PET-OMat-S (machine-learned potential) run on CrB-type NiB finished: cell volume V (Z = 4) = 64.20 Å³, volume per atom = 8.025 Å³
r2SCAN run on ScHf2Zn2 (space group Cmcm) finished: cell volume V = 378.4 Å³, number of atoms in the cell = 20
r2SCAN run on Sc2In2Te3Se (space group R-3m) finished: cell volume V (hexagonal axes, 48 atoms) = 1427 Å³, volume per atom = 29.73 Å³
r2SCAN run on Cs2NaRuC6N6 (space group Fm-3m) finished: cell volume V = 1386 Å³, number of atoms in the cell = 64, volume per atom = 21.66 Å³
PBE run on Cs2NaLuCl6 double perovskite finished: cell volume V = 1268 Å³, number of formula units Z = 4
r2SCAN run on Ni3Be2Si4 (space group P-3m1) finished: cell volume V = 216.4 Å³, number of atoms in the cell = 18
r²SCAN+U run on BaPbCr2O5 (space group P21) finished: cell volume V = 274.9 Å³, number of formula units Z = 2
PBEsol run on MoPt (space group Pmma) finished: cell volume V (Z = 2) = 59.50 Å³, volume per atom = 14.87 Å³